Calculations on arsenic [P2/m] with r2SCAN yield a unit cell volume of 310.0 Å³ and a number of atoms in the cell of 12. With PBE+U, we obtain for MgFeBO4 [Pnma] a volume of the conventional unit cell (28 atoms) of 277.5 Å³.